Calculated properties

At the r2SCAN level, VFe3 [Pm-3m, cubic] (uniaxially strained by +0.5% along [111]) (remark: doubtful) shows a lowest optical phonon at the zone centre (negative if imaginary) of 177.9 cm⁻¹.

According to r2SCAN+U, BiFe2ScO6 [R3, rhombohedral] (T = 600 K) has a frequency below which heat is carried (50%) of 45 cm-1 and a frequency below which heat is carried (90%) of 225 cm-1.

At the HSE06+D3(BJ) level, C14H4Cl6N4 [P-1] shows a bulk modulus of 12 GPa.

At the HSE06 level, the silver vacancy in LaAgOTe [P4/nmm, tetragonal] shows a transition level above valence band (0/-1) of 0.03 eV and a transition level below conduction band (0/-1) of 2.37 eV.

At the r2SCAN+rVV10 level, Pm-3m LaAlO3(110) on P42/mnm TiO2(110) shows a work of separation of 0.856 J/m², a shortest distance across of 1.81 Å and an interface dipole of -0.599 eV.

At the HSE06 level, copper substituting for silicon in melt-quenched amorphous O-La-Si (18.2 at.% La and 18.2 at.% Si, balance O) (remark: this method missed its lab check; a learned potential made the glass) shows a standard deviation over sites of the vertical level above valence band (charge 0 to -1) of 1.17 eV, a standard deviation over sites of the vertical level above valence band (charge -1 to -2) of 0.32 eV, a standard deviation over sites of the vertical level above valence band (charge -2 to -1) of 0.30 eV, a standard deviation over sites of the vertical level above valence band (charge -2 to -3) of 0.28 eV and a standard deviation over sites of the vertical level above valence band (charge -3 to -2) of 0.31 eV.

According to HSE06, Sr2AgO2I [R-3m, rhombohedral] has a calculated band gap of 3.80 eV.

According to r2SCAN+U, La2ZnNiO6 (21-31) [R-3, rhombohedral] (spin-paired calculation) (remark: may be polar) has a surface energy of 1.67 J/m2.